Computed values

Calculations on the strontium rhodium iridium oxide Sr₂RhIrO₈ (P1̄) with r²SCAN yield a pressure coefficient of the band gap dE_g/dP of -11.9 meV/GPa, a calculated derivative of the band gap with respect to ln V of 0.71 eV, a calculated a_V (lowest direct gap) of 0.61 eV and a bulk modulus B of 59.7 GPa.

Calculations on the calcium palladium arsenide CaPdAs (P6̄m2) with r²SCAN yield a ρλ product along the least favorable axis of 20.7 ×10⁻¹⁶ Ω m².

In experiments on unstrained TiO2 (brookite, Pbca), the refractive index is 2.58 (single crystal, at 589 nm, natural mineral). In experiments on unstrained TiO2 (rutile, P42/mnm), the electronic permittivity is 7.37 (weighted mean over directions). Calculations on brookite titanium dioxide (-0.8% uniaxial deformation along [001]) with GGA-PBEsol yield a lowest zone-centre optic mode frequency (negative when imaginary) of 121.5 cm-1, an ε_∞ (isotropic average) of 7.089 and a mean long-wavelength refractive index of 2.663.

With r2SCAN+rVV10, we obtain for antimony trichloride difluoride (SbCl₃F₂) (I4̄) a nearest-neighbour bond length d(Sb–F) of 1.88 angstrom and a nearest-neighbour bond length d(Sb–Cl) of 2.29 angstrom.

With HSE, we obtain for a neutral Zn vacancy (site 1 of 2) in a sheet of zinc indium sulfide Zn₂In₂S₅ (supercell size: 36 atoms) (remark: doubtful: the moment doesn't fit the electron count, so bands are partly filled on this k-mesh) a calculated max. energy gap near E_F of 0.388 eV, a calculated E_LUMO − E_HOMO of 0.000 eV, a net magnetic moment of the simulation cell (spin only) of 1 μ_B and a highest spin magnetic moment among all atomic sites of 0.500 μ_B.

Calculations on the cesium thallium copper fluoride CsTlCuF₆ (Imma) with r²SCAN yield a total magnetic moment per atom of 0.00 μ_B/atom.

Calculations on K₃Bi₂As₃O₁₂ (C2/c) with r²SCAN yield an average electron effective mass of 1.30 m0.

Calculations on the vanadium zinc nitride V₂ZnN (R3̄m) with PET-OMat-S (machine-learned potential) yield a lowest zone-centre optic mode frequency (negative when imaginary) of 122.6 cm-1.

Calculations on the niobium telluride Nb₂Te (C2/m) with r²SCAN yield a formation energy of -0.22 eV atom⁻¹.

Calculations on KFe₃S₂O₁₄H₆ (R3̄m) with r2SCAN+U yield a S quadrupolar coupling constant C_Q (absolute value) of 2.88 MHz and a highest zero-field quadrupole resonance frequency of the S nuclei of 1.44 MHz.

With HSE, we obtain for a Pr atom occupying an In lattice site in In₂MoO₁₀Te₂ (P2₁/c) (Wyckoff position 4e at (0.03, 0.21, 0.19)) (remark: 4f levels left out) a (+2/0) thermodynamic transition level above the valence band edge of 1.32 eV and a (+2/0) thermodynamic transition level below the conduction band edge of 2.60 eV.

Calculations on the strontium iridium carbide Sr₃IrC₄ (C2/m) with r²SCAN yield a shear modulus G of 24.7 GPa, a modulus of elasticity in tension of 65.1 GPa, a transverse contraction ratio of 0.32, a density of 5.53 g/cm³, a bulk modulus B of 58.4 GPa and an A_U of 4.2.

With r²SCAN, we obtain for the lanthanum palladium silver antimonide La₂Pd₃AgSb₄ (P4̄m2) a ρλ product along the least favorable axis of 31.9 ×10⁻¹⁶ Ω m².

With r²SCAN, we obtain for Nb₃Mo₄ intermetallic (R3m) an average volume per atom of 16.5 Å³/atom.

Calculations on BiY₆As₃Se₂ (C2/m) with r2SCAN+rVV10 yield a per-atom electron population of the occupied Y(4d) states of 2.0, a per-atom electron population of the occupied Bi(6s) states of 1.5, an E_F-referenced center of mass of the occupied Bi 6s partial DOS of -11.30 eV, a per-atom electron population of the occupied Bi(6p) states of 3.8, an E_F-referenced center of mass of the occupied Bi 6p partial DOS of -2.65 eV and a per-atom electron population of the occupied As(4s) states of 1.5.

Calculations on a neutral Ca vacancy (6-fold site) in calcium zinc arsenide Ca₂Zn₂As₃ (P1̄) (28-atom supercell, elemental reference states) with HSE (remark: doubtful: it includes the strain energy of another functional's geometry) yield a formation energy of 3.99 eV.

With r²SCAN, we obtain for the scandium tin niobium oxide ScSnNbO₆ (P4₂nm) a u_rms of Sc along c at 298 K of 0.059 angstrom, a √⟨u_⊥c²⟩ of Sc at 298 K of 0.073 angstrom, a u_rms of Sn along c at 298 K of 0.052 angstrom, a √⟨u_⊥c²⟩ of Sn at 298 K of 0.061 angstrom, a u_rms of Nb along c at 298 K of 0.053 angstrom and a √⟨u_⊥c²⟩ of Nb at 298 K of 0.065 angstrom.

Calculations on the tantalum sulfide Ta₂S (P4/nmm) with HSE yield a calculated band gap of 0.00 eV.

Calculations on the cesium yttrium manganese selenide CsYMnSe₃ (Cmcm) with r2SCAN+rVV10 yield an energy offset ΔE to the next same-spin valence band of 0.00 eV.

Calculations on Ti₄WIr₃ intermetallic (P4/mmm) with r²SCAN yield a ρλ product along the least favorable axis of 35.9 ×10⁻¹⁶ Ω m².

Calculations on a MgF₂ (100) (P4₂/mnm)/TiC (100) (Fm3̄m) junction with r2SCAN+rVV10 (remark: an idealized interface; this method failed its lab check) yield an inverse interfacial capacitance density in the static limit of -1.4 m²/F and an interface contribution to EOT (relaxed ions) of -0.5 angstrom.

Calculations on Cd2ZnSe3 (P3m1) with GGA-PBEsol yield an average volume per atom of 26.1 Å³/atom.

With r2SCAN+rVV10 shifted to the HSE06 gap, we obtain for CaAcAsTe (R3m) a refractive index at 589 nm (E ⊥ c) of 3.61 and a RI at 589 nm (along c) of 3.64.

Calculations on the cesium ytterbium sulfide CsYbS₂ (P6₃/mmc) (temperature: 300 K) with r2SCAN+rVV10 yield an ω at 50% κ_ph accumulation (100 nm grains) of 66 cm-1 and an ω at 90% κ_ph accumulation (100 nm grains) of 105 cm-1.